Calculated properties

With N12, we obtain for In₃AgP₂Te₂ [P4̄m2, tetragonal] a cell volume of 231.0 Å³ and a number of formula units Z of 1.
Calculations on Bi₂CuLiSe₄ [P2/m, monoclinic] with GGA-PBEsol yield a unit cell volume of 178.7 Å³ and a number of formula units Z of 1.
With rigid-ion Morse (force field), we obtain for copper scandium oxide [P6̄m2, hexagonal] a conventional cell volume of 44.48 Å³, a number of formula units Z of 1 and a volume per atom of 11.12 Å³.
With r2SCAN+rVV10, we obtain for Bi₂SnLa₄ [I4̄2d, tetragonal] a unit cell volume of 950.9 Å³, a number of atoms in the cell of 28 and a volume per atom of 33.96 Å³.
With r²SCAN, we obtain for PtFe₄Mo [F4̄3m, cubic] a cell volume V (Z = 4) of 306.5 Å³.
Calculations on wurtzite indium arsenide with PBE+D3(BJ) yield a conventional cell volume of 113.7 Å³ and a number of atoms in the cell of 4.
Calculations on MnPO3F [P-3m1] with r2SCAN+rVV10 yield a conventional cell volume of 145.6 Å³ and a number of atoms in the cell of 12.
Calculations on ilmenite-type TiSnO3 [R-3] with r2SCANh yield a cell volume V (hexagonal axes, Z = 6) of 483.0 Å³ and a volume per atom of 16.10 Å³.
Calculations on Rb₁₀O₃Br₄ [I4/mmm, tetragonal] with r2SCAN+rVV10 yield a cell volume V (Z = 2) of 1130 Å³ and a volume per atom of 33.24 Å³.
Calculations on ordered La₂Fe₂Al₀.₅Ga₀.₅ [C2, monoclinic] with HSEsol (remark: doubtful) yield a volume of the unit cell (20 atoms) of 452.9 Å³.
With GGA-PBE, we obtain for Bi2MnFeO6 [R3] a unit cell volume (hexagonal axes, 30 atoms) of 377.4 Å³.
With GGA-PBE, we obtain for Ta2NbGe6 [C222] a cell volume (Z = 2) of 294.9 Å³.
Calculations on Sn₃In₃Ni₄ [P2/c, monoclinic] with GGA-PBEsol yield a cell volume (20 atoms) of 354.1 Å³.
Calculations on aluminum diboride [P6/mmm, hexagonal] with r²SCAN yield a volume of the unit cell of 25.29 Å³ and a number of formula units Z of 1.
Calculations on CsRb2P [Fm-3m] with HSE06 yield a unit cell volume of 604.0 Å³, a number of atoms in the cell of 16 and a volume per atom of 37.75 Å³.
Calculations on GaSrGe [P6̄m2, hexagonal] with r²SCAN yield a unit cell volume of 74.25 Å³, a number of atoms in the cell of 3 and a volume per atom of 24.75 Å³.